Within HSE06 + spin-orbit coupling, AlCdSbSe (R3m) is found to have an undoped Seebeck coefficient at 600 K in the density-of-states scattering model of -804 uV/K and an undoped Seebeck coefficient at 900 K in the density-of-states scattering model of -571 uV/K.

Within rMS-RPBEl, CN2Nb2W (Amm2) is found to have a calculated band gap Eg of 0.00 eV.

Ba3ScZn4 (P4/mmm) was studied in r²SCAN, where its color coordinate L* equals 79, its a* coordinate in CIELAB color space equals -3, its CIE 1976 b* coordinate equals 3 and its colour coordinate C* (CIELAB) equals 5.

AsB5N3P (Imm2) (+4.5% (100) biaxial strain, out-of-plane dimension fixed) was studied in B3PW91, where its calculated Eg (direct) equals 1.712 eV.

Within PBEsol, an ultrathin sheet of S2Sb2Se (-1.5% in-plane biaxial strain) is found to have a calculated band gap Eg of 0.90 eV.

Within r²SCAN, GaIr2Mn5 (P-4m2) is found to have a volume per atom of 14.0 A^3/atom.

Holes in Ag3TaTe4 (P-43m) was studied in r²SCAN + spin-orbit coupling, where its 300 K Seebeck coefficient when doped to 1e+18 carriers per cubic centimeter equals 474 uV/K, its 300 K Seebeck coefficient when doped to 1e+19 carriers per cubic centimeter equals 280 uV/K, its 300 K Seebeck coefficient when doped to 1e+20 carriers per cubic centimeter equals 118 uV/K and its 300 K Seebeck coefficient when doped to 1e+21 carriers per cubic centimeter equals 44 uV/K.

Within r²SCAN with HSE06 band edges, the point defect Fe(Ti) in ordered PbZr0.5Ti0.5O3 (R3m) (remark: further charges may be stable) is found to have an E_ZPL (electron capture, initial charge +1) of 2.90 eV, a Franck–Condon shift for electron capture at charge +1 of 1.01 eV, a ⟨ħω⟩ (e⁻ capture, initial q = +1) of 73 meV, a vertical emission energy for radiative electron capture by the +1 state of 1.89 eV and a luminescence band width at 300 K for capture of an electron by the defect with charge +1 of 0.68 eV.

Ba2Se4Ti (Pnma) was studied in r²SCAN+rVV10, where its electron effective mass along a equals 1.0 m_e, its me*[010] equals 1.5 m_e and its effective electron mass in the c direction equals 2.1 m_e.

GaMn8Nb3 (P3m1) was studied in r²SCAN, where its ħω_p equals 1.43 eV, its root-mean-square Fermi velocity equals 1.21 ×10⁵ m/s, its ρλ equals 32.7 ×10⁻¹⁶ Ω m², its lowest free-carrier plasma energy equals 1.04 eV, its ωp,max equals 1.98 eV and its figure of merit ρλ along the optimal transport axis equals 18.5 ×10⁻¹⁶ Ω m².

TiAl3-type InPd3 (I4/mmm) (pressurized to 2.5 GPa) was studied in PBEsol, where its lowest q = 0 optical phonon frequency ν_opt (minus sign if imaginary) equals 143.2 1/cm.

Co3Ga2Ge (Cmmm) was studied in r²SCAN, where its vibrational Helmholtz free energy at 50 K equals 33 meV per atom, its vibrational Helmholtz free energy at 100 K equals 31 meV per atom, its vibrational Helmholtz free energy at 200 K equals 15 meV per atom, its vibrational Helmholtz free energy at 298 K equals -12 meV per atom, its vibrational Helmholtz free energy at 600 K equals -136 meV per atom and its vibrational Helmholtz free energy at 1000 K equals -361 meV per atom.